{"formula": "HfTi4MoSi4", "sg": "P4/m", "xc": "BEEF-vdW", "density of electronic states g(E) within roughly 0.2 eV on either side of the Fermi level [states/eV per atom]": 0.483}
{"formula": "ordered Na0.5Li1.5Se", "sg": "P-4m2, tetragonal", "xc": "GGA-PBEsol", "lowest zone-center optical phonon frequency (negative if imaginary) [1/cm]": 96.37, "orientationally averaged electronic relative permittivity εr,∞": 4.275, "zero-frequency electronic refractive index (directional average)": 2.068, "double refraction (ne − no)": -0.002}
{"formula": "Mg2TiO3", "sg": "P63/mmc, hexagonal", "case": "temperature: 300", "xc": "r²SCAN", "max. principal κL (300 K, BTE, r2SCAN) [W/(m K)]": 46.83, "isotropic average of the lattice thermal conductivity tensor at 300 K without isotopic disorder (phonon Boltzmann equation, r2SCAN meta-GGA) [W/(m K)]": 47.51, "four-phonon contribution to the total scattering rate of heat-carrying phonons at 300 K (BTE, r2SCAN) [%]": 6.8, "MFP below which phonons contribute 50% of κ_lat at 300 K (r²SCAN, BTE) [nm]": 29.0, "aa component of the lattice thermal conductivity tensor at 300 K (BTE with r2SCAN force constants) [W/(m K)]": 46.83, "lattice thermal conductivity along the b axis at 300 K (BTE, r2SCAN) [W/(m K)]": 46.83}
{"formula": "SrCdCo2F8", "sg": "Cmmm", "xc": "r²SCAN+U", "energy above hull (E_hull) [meV per atom]": 82, "density ρ [g cm⁻³]": 4.54}
{"formula": "MnCu2SiS4", "sg": "Pmn21, orthorhombic", "xc": "r²SCAN", "lowest zone-center optical phonon frequency (negative if imaginary) [1/cm]": 61.03}
{"formula": "orthorhombic BaZn2As2", "case": "(100) slab, outermost layer half a plane of Ba, subsurface As, Zn, Zn, As, As, Zn, Zn, As, 2 Ba and As", "xc": "r²SCAN", "isotropic surface stress f (tensile positive) [N/m]": 0.1}
{"formula": "La6Al14Sn18Ge2Sb19", "sg": "P-3m1, trigonal", "case": "gap: HSE06, wavelength: 365, period: 100, width: 30, height: 150", "xc": "r²SCAN, with independent particles", "thin-film refractive index (n) at λ = 365 nm": 3.87, "optical constant k of the film at 365 nm": 2.45}
{"formula": "monoclinic HfO2", "case": "Ca_Hf–Sr_Hf complex", "xc": "PBE0", "remark": "the host may rearrange around Ca_Hf–Sr_Hf(-1); the host may rearrange around Ca_Hf(0)", "E_bind for Ca_Hf× + Sr_Hf′ ⇌ (Ca_Hf–Sr_Hf)′ (energy cost of separating the pair) [eV]": 1.15}
{"formula": "ScCoSn3", "sg": "Cmmm, orthorhombic", "xc": "r²SCAN", "Sc 3d partial density of states at the Fermi level per eV per Sc atom": 0.81, "Co 3d partial density of states at the Fermi level per eV per Co atom": 0.87, "Sn 5s partial density of states at the Fermi level per eV per Sn atom": 0.024, "Sn 5p partial density of states at the Fermi level per eV per Sn atom": 0.21}
{"formula": "4H-SiC", "sg": "P63mc, hexagonal", "case": "complex formed by a vanadium-for-Si substitution and a F interstitial defect", "xc": "HSE06", "(+2/+1) charge transition level above the VBM [eV]": 0.69, "(+2/+1) charge transition level below the CBM [eV]": 2.45, "(+1/0) charge transition level above the VBM [eV]": 1.07, "(+1/0) charge transition level below the CBM [eV]": 2.07, "(0/−1) charge transition level above the VBM [eV]": 1.37, "(0/−1) charge transition level below the CBM [eV]": 1.77}
{"formula": "La5Zn2Sn5", "sg": "C2/m, monoclinic", "xc": "r²SCAN", "perceptual lightness L*": 75, "redness (a*)": 2, "CIELAB yellow-blue coordinate b*": 2, "CIELAB chroma C*": 3}
{"formula": "BaPtCuSb2", "sg": "P4/nmm", "xc": "r²SCAN", "heat of formation [eV atom⁻¹]": -0.75}
{"formula": "KNaNdTaO5", "sg": "P4/nmm", "case": "Na vacancy", "xc": "r²SCAN with HSE06 band edges", "spectral width of the emission at T = 300 K (e⁻ capture, initial q = 0) [eV]": 0.81}
{"formula": "GaAl2P3", "sg": "Cc, monoclinic", "case": "n-type carriers", "xc": "r²SCAN + SOC", "Seebeck coefficient (1e+18 cm⁻³ doping, 600 K) [μV K⁻¹]": -572, "Seebeck coefficient (1e+19 cm⁻³ doping, 600 K) [μV K⁻¹]": -375, "Seebeck coefficient (1e+20 cm⁻³ doping, 600 K) [μV K⁻¹]": -189, "Seebeck coefficient (1e+21 cm⁻³ doping, 600 K) [μV K⁻¹]": -65}
{"formula": "Sr13Mn8O30", "sg": "P-1", "xc": "r²SCAN+U", "heat of formation [eV atom⁻¹]": -2.59}
{"formula": "Y2S2BrI", "sg": "Pmm2", "case": "on the lattice of Sc2S2BrI", "xc": "rVV10", "remark": "without LO-TO splitting", "highest-frequency Γ mode without LO–TO splitting [1/cm]": 393}
{"formula": "CuIn3N2S2", "sg": "P-4m2, tetragonal", "xc": "optB88-vdW", "calculated band gap Eg [eV]": 0.00}
{"formula": "Cd4Zn3SeTe6", "sg": "R3m, rhombohedral", "case": "neutral V_Cd (site 1 of 4), 42-atom supercell, referenced to the pure elements", "xc": "LDA", "remark": "doubtful: it includes the strain energy of another functional's geometry", "energy of formation [eV]": 2.41}
{"formula": "hexagonal LiPd(0001)/trigonal Ge2Sb2Te5(0001) junction", "xc": "r²SCAN+rVV10", "remark": "this method failed a lab check: work of separation", "interfacial work of separation [J/m2]": 1.16}
{"formula": "Ti3Cu4Ga4", "sg": "Immm, orthorhombic", "xc": "r²SCAN", "elastic constant C11 [GPa]": 197, "elastic constant C12 [GPa]": 79.3, "elastic constant C13 [GPa]": 84.1, "elastic constant C22 [GPa]": 259, "elastic constant C23 [GPa]": 89.9, "elastic constant C33 [GPa]": 250}
{"formula": "In4Ga2Sb3As3", "sg": "P-4m2, tetragonal", "xc": "r²SCAN", "heat of formation [eV atom⁻¹]": -0.28}
{"formula": "LaFeGe3", "sg": "I4mm", "xc": "r²SCAN", "calculated band gap Eg [eV]": 0.00}
{"formula": "MgFeV(P2O7)2", "sg": "P1, triclinic", "xc": "r²SCAN+U", "energy above hull (E_hull) [meV per atom]": 60, "density ρ [g cm⁻³]": 2.96}
{"formula": "cubic GaAs(110)/cubic GaP(110) interface", "xc": "HSE06", "remark": "this method missed its lab check", "ΔEc (GaAs relative to GaP) [eV]": -0.30}
{"formula": "Sm2O3", "sg": "C2/m, monoclinic", "measured": "Sm2O3 (B-form, C2/m): optical gap 5.04 eV (film, 298 K, UV absorption edge)", "xc": "r²SCAN", "remark": "4f levels left out", "calculated band gap Eg [eV]": 4.28}
{"formula": "CuScSnTe3", "sg": "P21/m, monoclinic", "xc": "r²SCAN+rVV10", "mean Cu Bader volume [Å3]": 14.6, "mean Sc Bader volume [Å3]": 11.8, "mean Sn Bader volume [Å3]": 24.7, "mean Te Bader volume [Å3]": 37.3}
{"formula": "SrPtCu2", "sg": "Pmmn, orthorhombic", "xc": "r²SCAN", "Bader partial charge averaged over Sr sites [e]": 1.40, "Bader partial charge averaged over Pt sites [e]": -1.22, "Bader partial charge averaged over Cu sites [e]": -0.09}
{"formula": "Ba2Au3CuAs4", "sg": "C222", "case": "Ag substituting for Au (5-fold site), 1 in 9", "xc": "GGA-PBEsol", "substitution energy [eV]": 0.34}
{"formula": "Er2Te4O11", "sg": "C2/c, monoclinic", "xc": "r²SCAN shifted to the HSE06 gap", "n(0)": 2.09, "electronic contribution to the dielectric constant": 4.36, "n at 589 nm": 2.14, "long-wavelength birefringence": 0.237, "birefringence at a wavelength of 589 nm": 0.263, "Abbe number (νd)": 27}
{"formula": "Cu2AlInSe4", "sg": "I-4", "xc": "r²SCAN", "lowest zone-center optical phonon frequency (negative if imaginary) [1/cm]": 60.01, "average κL at 300 K [W/(m K)]": 5.227, "lattice thermal conductivity perpendicular to the c axis at 300 K [W/(m K)]": 5.173, "phonon thermal conductivity along the c-axis at 300 K [W/(m K)]": 5.336, "mean phonon thermal conductivity κph at 300 K, excluding phonon-isotope scattering [W/(m K)]": 5.261}
{"formula": "ordered Ta0.75Nb0.25Mn2", "sg": "P3m1, trigonal", "xc": "r²SCAN", "main component Vzz of the EFG tensor at Nb [×10²¹ V/m²]": -3.63, "EFG asymmetry parameter η at the Nb site": 0.88, "abs(CQ) for Nb [MHz]": 28.1, "maximum niobium nuclear quadrupole resonance (NQR) frequency [MHz]": 4.36}
{"formula": "CsAuF4", "sg": "Immm, orthorhombic", "case": "(101) slab", "xc": "r²SCAN", "γ_surf [J/m2]": 0.20}